{"compound": "Zr2FePtSb2 (zirconium iron platinum antimonide)", "space_group": "I-42d, tetragonal", "method": "HSE06 + spin-orbit coupling", "S (undoped, 900 K) [μV/K]": 34}